{"compound": "Au5Sn2Sb2", "space_group": "C2/m", "method": "r2SCAN+rVV10", "Au 5d contribution to N(EF) in states per eV per Au atom": 0.10, "Sn 5s contribution to N(EF) in states per eV per Sn atom": 0.079, "Sn 5p contribution to N(EF) in states per eV per Sn atom": 0.48, "Sb 5s contribution to N(EF) in states per eV per Sb atom": 0.051, "Sb 5p contribution to N(EF) in states per eV per Sb atom": 0.47}
{"compound": "GaTe", "space_group": "R-3m", "system": "ultrathin sheet, 3L", "method": "HSE06+D3", "cleavage energy Ecl [J/m²]": 0.19}
{"compound": "crystalline HfAlC2/zirconia stack", "method": "r2SCAN with HSE06 band edges", "remark": "a learned potential made the glass; doubtful", "Schottky barrier height for holes [eV]": 4.285}
{"compound": "Sn3S2Se4", "space_group": "P-3m1", "method": "r2SCAN+D3(BJ)", "lowest zone-center optical phonon frequency (negative if imaginary) [cm⁻¹]": 19.12}
{"compound": "La2Au5Zn5", "space_group": "Pmmm", "method": "DFT (r2SCAN)", "atomic volume [Å³/atom]": 19.5}
{"compound": "SrBe2N2", "space_group": "I4/mcm", "system": "Al dopant on a Be site (Al(Be)), at the defect's most favorable μ limit", "method": "r2SCAN with HSE06 band edges", "defect formation energy at mid-gap [eV]": 0.80}
{"compound": "Sc2IrGa3", "space_group": "P6_3/mmc", "method": "DFT (r2SCAN)", "perceptual lightness L*": 77, "redness (a*)": -3, "CIE 1976 b* coordinate": 6, "chroma (C*ab)": 7}
{"compound": "Pd5AuIn6", "space_group": "Cmmm", "method": "DFT (r2SCAN)", "average Bader volume per Pd atom [Å³]": 18.7, "average Bader volume per Au atom [Å³]": 21.6, "average Bader volume per In atom [Å³]": 16.5}